DFT results

PET-OMat-S (machine-learned potential) run on Ca2Rh3Pt in R-3m finished: bulk elastic modulus = 128 GPa
r2SCAN+U shifted to the HSE06 gap run on PbCoSe2O6 in Pna2_1 finished: long-wavelength refractive index = 2.06, electronic contribution to the dielectric constant = 4.23, n at 589 nm = 2.11, static electronic birefringence = 0.107, birefringence at 589 nm = 0.116, constringence = 27
r2SCAN+rVV10 run on MgCsPS4 in P2_1/m finished: hull distance = 18 meV/atom, cohesive energy per atom = 3.71 eV per atom, crystallographic density Dx = 3.00 g/cm^3
r2SCAN run on TlHIF7 in P-1 finished: formation enthalpy = -1.8 eV per atom
r2SCAN+rVV10 run on C15H26Br2N2Zn in P1 finished: me* (7° from [111]) = 0.75 mₑ, electron effective mass in a direction tilted 11 degrees from the a axis = 1.4 mₑ, me* (15° from [01−1]) = 14 mₑ
r2SCAN+rVV10 and r2SCAN run on PaOBr3 in C2/m finished: mean polar LO phonon energy = 37 meV
r2SCAN run on Cu2Y3GdO8 in Amm2, uniaxially strained by -2% along [010] finished: highest spin moment of any atom = 6.905 μB, energy difference ΔE with respect to the unstrained lattice = 5.778 meV/atom, stress along the uniaxial loading direction (positive for tension) = -7.478 GPa
r2SCAN+rVV10 run on Ru(0001)/N-terminated tungsten carbide-type TaN(0001) interface finished: work of separation = 3.74 J/m², metal–substrate work of adhesion Wa (not exceeding 2σ_metal) = 3.74 J/m², θc = 81.1 degrees, interfacial separation = 1.70 Å
r2SCAN with HSE06 band edges run on Nb2Pd3Se8 in Pbam, interstitial H finished: unpaired electron count at charge +1 = 0.00, unpaired electron count at charge 0 = 1
HSE06 run on 4H-SiC, complex formed by vanadium substituting for Si and Mg substituting for Si finished: binding energy of the complex for p-type limit, EF = Ev (positive if bound) = 0.23 eV, binding energy of the complex for EF = Ev + Eg/2 (positive if bound) = 0.85 eV, binding energy of the complex for n-type limit, EF = Ec (positive if bound) = -0.79 eV, binding energy of the complex for neutral defects (positive if bound) = 1.29 eV
r2SCAN+rVV10 run on Ag3PS4(110) (Pmn2_1) covered by Zr(10-10) (P6_3/mmc) (remark: this method failed a lab check: work of separation) finished: work of separation = 3.79 J/m²
r2SCAN run on PuAg3Li2O6 in C2/m finished: μ_0M_s = 0.076 T